{"formula": "amorphous Te₀.₆₂Ga₀.₂₆Ge₀.₁₂", "xc": "r2SCAN with HSE06's shift", "remark": "a learned potential made the glass", "refractive index at 1550 nm": 3.658}
{"formula": "amorphous Te₀.₈₉As₀.₁₁", "xc": "r2SCAN with HSE06's shift", "remark": "a learned potential made the glass", "refractive index at 1550 nm": 4.960}